Computed values

Compound, Symmetry, Theory, Result, lab value
RbGd2Ag3Te5, Cmcm, r²SCAN+rVV10, a-axis electron effective mass 0.34 m_0; effective electron mass in the c direction 7.0 m_0; electron effective mass me* along the b direction 7.5 m_0, -
BaRe2O8·H2O, P-1, r²SCAN, effective mass of electrons at an angle of 23° to [110] 13 m_0; me* at 25° from b 19 m_0; me* (15° from c*) 32 m_0, -
Ca5P3F, P6_3/mcm, r²SCAN, conduction-band effective mass parallel to the ab plane 2.3 m_0; effective electron mass in the c direction 0.83 m_0, -
ThPoO, P4/nmm, r²SCAN+rVV10, conduction-band effective mass parallel to the ab plane 0.33 m_0; effective electron mass in the c direction 11 m_0, -
C18H26N2O10P2, P-1, r²SCAN+rVV10, effective mass of electrons at an angle of 15° to [1−10] 2.3 m_0; effective mass of electrons at an angle of 11° to [101] 4.5 m_0; effective mass of electrons at an angle of 19° to [11−1] 5.2 m_0, -
K2Hf(OH)6, R-3, r²SCAN+rVV10, conduction-band effective mass parallel to the ab plane 0.49 m_0; effective electron mass in the c direction 0.47 m_0, -
Na3TiF7, Cm, r²SCAN, effective mass of electrons at an angle of 5° to [10−1] 49 m_0, -
mangangordonite (MnAl2(PO4)2(OH)2·8H2O), -, r²SCAN+U, me* (15° from c*) 0.50 m_0; effective mass of electrons at an angle of 8° to [1−10] 0.51 m_0; effective mass of electrons at an angle of 29° to [110] 0.53 m_0, -
SnGe2Se2S, Cmc2_1, r²SCAN+rVV10, electron effective mass me* along the b direction 0.49 m_0; a-axis electron effective mass 0.57 m_0; effective electron mass in the c direction 3.2 m_0, -
SnNbF6, C2/m, r²SCAN, electron effective mass me* along the b direction 3.2 m_0; effective electron mass in the c direction 5.1 m_0; effective electron mass along a* 7.1 m_0, -
K4HCl2F, P2/m, r²SCAN+rVV10, electron effective mass me* along the b direction 0.86 m_0; me* (8° from c*) 1.0 m_0; conduction-band effective mass at 8° from the a axis 1.2 m_0, -
K2PbCoCl6, P-1, r²SCAN+U+rVV10, electron effective mass m* along a direction tilted 19° from the reciprocal axis b* 9.1 m_0; effective mass of electrons at an angle of 8° to [101] 21 m_0, -
K2CuBr2Cl2, Fmmm, r²SCAN+rVV10, electron effective mass me* along the b direction 1.5 m_0; effective electron mass in the c direction 5.5 m_0, -
RbKIn2I4, P2/m, r²SCAN+rVV10, effective electron mass in the c direction 0.35 m_0; electron effective mass me* along the b direction 0.35 m_0; effective electron mass along a* 1.2 m_0, -
AlN, P4_2/mnm, r²SCAN, conduction-band effective mass parallel to the ab plane 0.35 m_0; effective electron mass in the c direction 0.37 m_0, -
Cu2CdSiSe2S2, C2, r²SCAN, me* (11° from c*) 0.17 m_0; electron effective mass me* along the b direction 0.17 m_0; conduction-band effective mass at 11° from the a axis 0.19 m_0, -
Sr2CoPdO6, P-1, r²SCAN+U, effective mass of electrons at an angle of 14° to [1−10] 3.6 m_0; effective mass of electrons at an angle of 19° to [110] 13 m_0; me* at 10° from c 31 m_0, -
Tl2CaHgF6, P-1, r²SCAN, effective electron mass m*e (∥ [01−1]) 0.49 m_0; effective electron mass m*e (∥ [111]) 1.0 m_0; CB effective mass me* at 18° from the a* direction 1.1 m_0, -
InS, I4/mmm, r²SCAN, conduction-band effective mass parallel to the ab plane 0.95 m_0; effective electron mass in the c direction 0.15 m_0, "InS (orthorhombic, Pnnm): electron mass = 0.4 m_e"
Li2SrSiSe4, I-42m, r²SCAN, conduction-band effective mass parallel to the ab plane 0.44 m_0; effective electron mass in the c direction 0.37 m_0, -
Tl3Ca2TaS6, C2/m, r²SCAN+rVV10, me* (14° from c*) 0.71 m_0; conduction-band effective mass at 14° from the a axis 1.2 m_0; electron effective mass me* along the b direction 1.3 m_0, -
Rb3Pm2SmO6, C2/m, r²SCAN, me* (2° from c*) 0.62 m_0; electron effective mass perpendicular to that direction 0.60 m_0, -
Ba5SrS6, C2/m, r²SCAN+rVV10, electron effective mass me* along the b direction 0.45 m_0; electron effective mass perpendicular to that direction 0.44 m_0, -
LiScAs2O7, C2, r²SCAN, effective mass of electrons at an angle of 10° to [10−1] 0.45 m_0; effective mass of electrons at an angle of 9° to [101] 0.67 m_0; electron effective mass me* along the b direction 0.87 m_0, -